crystal  space group  system  method  result
CsGaAl2I8  R-3  -  r²SCAN+rVV10  theoretical electronic band gap 3.37 eV
CsGdMgTe₃ (cesium gadolinium magnesium telluride)  Cmcm, no. 63  -  r²SCAN+rVV10  theoretical minimum direct energy gap 2.02 eV; theoretical band gap with SOC 1.63 eV
CrN₂ (chromium nitride)  P6₃/mmc, no. 194  temperature: 300  Boltzmann equation in the hybrid HSE06  HSE06-BTE ⟨κ_l⟩ at 300 K 211.51 W m⁻¹ K⁻¹; lattice contribution to the thermal conductivity at 300 K, minimized over direction (Boltzmann equation, HSE06 hybrid functional) 196.47 W m⁻¹ K⁻¹; max-to-min anisotropy ratio of the phonon thermal conductivity at 300 K from HSE06 BTE calculations 1.23; mean ratio of phonon linewidth to phonon frequency at 300 K from the Boltzmann equation with HSE06 force constants 0.17 %
MgZn7O8  Cm  -  r2SCAN meta-GGA  static dielectric constant ε_0 8.5